crystal; symmetry; theory; result
V9S8; P1; r2SCAN; "average self-force constant of V 174 N/m; average self-force constant of S 154 N/m"
rhombohedral SrZn(SeO4)2; R-3; r2SCAN; "average self-force constant of Sr 49 N/m; average self-force constant of Zn 125 N/m; average self-force constant of Se 946 N/m; average self-force constant of O 262 N/m"
cubic TiIrZnAl; F-43m; r2SCAN; "average self-force constant of Ti 214 N/m; average self-force constant of Ir 156 N/m; average self-force constant of Zn 96 N/m; average self-force constant of Al 141 N/m"
orthorhombic CaMgPt; Pnma; r2SCAN; "average self-force constant of Ca 69 N/m; average self-force constant of Mg 79 N/m; average self-force constant of Pt 78 N/m"
monoclinic NiS6F2; C2/m; r²SCAN+rVV10; "average self-force constant of Ni 304 N/m; average self-force constant of S 170 N/m; average self-force constant of F 125 N/m"
monoclinic ScAl3N4; Cm; r2SCAN; "average self-force constant of Sc 360 N/m; average self-force constant of Al 306 N/m; average self-force constant of N 301 N/m"
Ca2NCl; R-3m; r2SCAN; "average self-force constant of Ca 119 N/m; average self-force constant of N 122 N/m; average self-force constant of Cl 56 N/m"
triclinic Sn(SCN)2; P-1; r²SCAN+rVV10; "average self-force constant of Sn 103 N/m; average self-force constant of C 754 N/m; average self-force constant of N 602 N/m; average self-force constant of S 226 N/m"